Computed values

r2SCAN+U run on NiSbO4 (I4_1md) finished: orbital-resolved DOS at E_F for Ni 3d (eV⁻¹ per Ni atom) = 0.051, orbital-resolved DOS at E_F for Sb 5s (eV⁻¹ per Sb atom) = 0.00, orbital-resolved DOS at E_F for Sb 5p (eV⁻¹ per Sb atom) = 0.003, orbital-resolved DOS at E_F for O 2p (eV⁻¹ per O atom) = 0.032
r2SCAN run on Hf3TaAl8 intermetallic (R3m) finished: density of electronic states at ε_F = 0.43 per eV per atom
r2SCAN run on HfTa4Mn5 intermetallic (P4/mmm) finished: R(450 nm) = 59 %, R(550 nm) = 58 %, R(633 nm) = 57 %, R(650 nm) = 57 %
r2SCAN run on CaHgO2 (R-3m) finished: bulk/shear modulus ratio = 4.53, P-wave velocity V_P = 3.89 km s⁻¹, sound velocity v_T (shear mode) = 1.61 km s⁻¹, Debye sound velocity v_D = 1.82 km s⁻¹, Debye temperature (Θ_D) = 210 K, κ_min = 0.59 W/(m K)